Simulation summary

crystal & symmetry & functional & remark & E$_{form}$ [eV atom⁻¹] & experimental value \\
\hline
barium strontium niobium oxide (BaSrNb$_{2}$O$_{6}$) & Fm-3m & DFT-PBEsol & - & -2.99 & - \\
C$_{14}$H$_{15}$N$_{5}$O$_{6}$ & Pc & r2SCAN+rVV10 & - & -0.23 & - \\
Pd$_{2}$Pt$_{8}$In intermetallic & C2/m & DFT-r2SCAN & - & -0.17 & - \\
antimony(V) oxide & C2/c & r2SCAN0 & - & -1.41 & formation enthalpy -232 kcal/mol (298 K) \\
plutonium technetium hydride (Pu$_{2}$TcH$_{6}$) & Fm-3m & DFT-r2SCAN & - & -0.51 & - \\
Y$_{3}$Mg$_{3}$Ir$_{2}$Al intermetallic & P-62m & DFT-r2SCAN & - & -0.52 & - \\
C2GeSi7 & Imm2 & PET-OMAD-S (machine-learned potential) & - & 0.25 & - \\
Ca$_{2}$Cu$_{2}$GaLaO$_{7}$ & P1 & r2SCAN+U & - & -2.41 & - \\
strontium vanadium oxide (SrV$_{2}$O$_{5}$) & Pmmn & r2SCAN+U+rVV10 & - & -2.80 & - \\
Ta$_{2}$Cr$_{3}$Mn intermetallic & R-3m & SOGGA & - & -0.15 & - \\
zinc molybdenum oxide (Zn$_{3}$Mo$_{2}$O$_{9}$) & P2$_{1}$/m & HSEsol & - & -1.82 & - \\
LaOsGe3 & I4mm & DFT-PBEsol & - & -0.56 & - \\
Ta3Mo18Tc4S47 & P3 & r2SCAN+rVV10 & - & -0.95 & - \\
Ti$_{3}$Nb$_{2}$Mn$_{5}$ intermetallic & R3m & DFT-r2SCAN & - & -0.02 & - \\
potassium lithium protactinium telluride (K$_{2}$Li$_{2}$PaTe$_{4}$) & C2/m & r2SCAN+rVV10 & - & -1.25 & - \\
gold boride (AuB$_{2}$) & P6/mmm & TM & - & 0.65 & - \\
calcium indium nitride (CaIn$_{2}$N$_{2}$) & R-3m & DFT-r2SCAN & - & -0.49 & - \\
CSi$_{3}$Tb$_{5}$ & P6$_{3}$/mcm & DFT-r2SCAN & - & -0.71 & - \\
zirconium palladium arsenide (ZrPdAs$_{2}$) & P4/nmm & DFT-r2SCAN & - & -0.80 & - \\
lutetium pyrosilicate & P4$_{3}$2$_{1}$2 & r2SCAN+D3(BJ)-ATM & doubtful: it includes the strain energy of another functional's geometry & -3.51 & - \\
AsCa$_{2}$Cu$_{2}$P & P-6m2 & DFT-PBEsol & - & -0.85 & - \\
Cu3SbTe4 & C2/m & DFT-r2SCAN & - & 0.01 & - \\
thallium iron bromide (TlFe$_{2}$Br$_{8}$) & C2/m & r2SCAN+U+rVV10 & - & -0.61 & - \\
niobium ditelluride & P6$_{3}$/mmc & r2SCAN+rVV10 & doubtful: it includes the strain energy of another functional's geometry & -0.52 & - \\